DFT results

MACE-MPA-0 (machine-learned potential) gives Au3Si (Pm-3m) a unit-cell volume of 69.78 Å³ and a number of atoms in the cell of 4.
HSE06 predicts that CsZnSF (Cmcm) has a volume of the unit cell (Z = 4) of 393.1 Å³.